With DFT-PBEsol, we obtain for cesium silver indium chloride double perovskite (space group #225) a Poisson's ratio from the Hill-averaged bulk and shear moduli of 0.334, a polycrystalline longitudinal sound velocity of 3.415 km s⁻¹, a v_t (polycrystal) of 1.704 km s⁻¹ and a θ_D from the mean sound velocity of 187.4 K.